Computed values

Formula; Symmetry; System; Functional; Substitution energy E_sub [eV]
Sc2Pd4ZnIn; #166; magnesium-on-scandium substitution, 1/8 substitution; hybrid DFT (HSE06); 0.72